Hf$_{3}$TaRu$_{4}$ (P4/mmm, #123) by r2SCAN meta-GGA => unit-cell volume 132.2 Å³, number of atoms in the cell 8
SrTaNiAs$_{2}$ (I$\bar{4}$m2, #119) by MACE-MPA-0 (machine-learned potential) => unit-cell volume 213.3 Å³, number of formula units Z 2
CuP$_{2}$ (P2$_{1}$/c, #14) by AM05 => unit-cell volume (Z = 4) 187.0 Å³
NaSn (I4$_{1}$/acd, #142) by r2SCAN meta-GGA => unit-cell volume (64 atoms) 1900 Å³
Ti$_{2}$Ge$_{3}$ (Cmce, #64) by r2SCAN meta-GGA => unit-cell volume (Z = 8) 670.8 Å³
La$_{3}$FeWO$_{6}$S$_{3}$ (P6$_{3}$/m, #176) by r2SCAN meta-GGA => unit-cell volume (Z = 2) 430.1 Å³
Ti5Co4Al (P4/mmm) by EAM (force field) (remark: doubtful: it relaxed to a cell whose proportions differ from the given one's by over 8%) => unit-cell volume 148.1 Å³, number of formula units Z 1
β-MnO$_{2}$ (P4$_{2}$/mnm, #136) by MACE-MPA-0 (machine-learned potential) (remark: not the ground state) => unit-cell volume (6 atoms) 58.69 Å³